DFT results

r²SCAN+U shifted to the HSE06 gap predicts that AmO5SiV in P-1 has a refractive index at 589 nm (at 53° from b) of 2.05, a refractive index at 589 nm (at 3° from c) of 3.11 and a refractive index at 589 nm (at 34° from a) of 4.81.
r²SCAN gives the 119Sn Mössbauer spectrum of Ni2AuSn4 in R-3m a mean isomer shift against CaSnO3 or SnO2 of 1.92 mm/s.
r²SCAN predicts that BNiRh2Sc in P4/mmm has a bulk modulus of 203 GPa.
r²SCAN+U gives Cd2CuF9K3 in C2/m a calculated least direct gap of 2.60 eV.
r²SCAN predicts that NiFeTe3 in P-6c2 has a states at the Fermi level of 0.64 per eV per atom.
r²SCAN+rVV10 predicts that Ti8C5 (01-12)/MgO (100) (remark: this method failed a lab check: work of separation) has a work of separation of 2.43 J/m².
Experiment gives BaCuO5Yb2 (Pnma) a static permittivity of 7.9 (ceramic, microwave frequency). B3LYP predicts that BaCuO5Yb2 in Pnma has a static dielectric constant of 19.5.
r²SCAN+rVV10 gives Ba2P2Pt in C2/m a states at Fermi level with spin-orbit coupling of 0.41 per eV per atom.
r²SCAN predicts that Cu2C2N3H2Br2 in C2/c has a shear modulus of 8.0 GPa, a Young's modulus of 22.0 GPa, a Poisson ratio of 0.37, a density of 3.69 g/cm³, a hydrostatic bulk modulus of 26.4 GPa and a universal anisotropy index of 2.8.
PBEsol+DMFT predicts that Zn on the Co site (ZnCo) in Co2P2O7 (cobalt(II) pyrophosphate) in C2/m (1/6 substitution) has a largest lasting moment of a d shell in the paramagnet of 2.912 μB and a largest instantaneous moment of a d shell of 2.928 μB.
r²SCAN+U gives CoCrMnO4 in P4122 (calculated at 300 K) a median free path (heat carriers) of 130 nm, a median speed (heat carriers) of 3.8 km/s and a median lifetime (heat carriers) of 31 ps.
HSE predicts that a (110)-oriented surface of AgAlSeTe in Cc (top layer Te, then Al, from the bulk band edges) has a surface ionization energy of 6.01 eV.